We ran r²SCAN on ScHfSn in P4/nmm, no. 129 and found that its nearest neighbours (Hf–Hf) is 2.99 Å and its nearest neighbours (Sc–Sn) is 3.02 Å.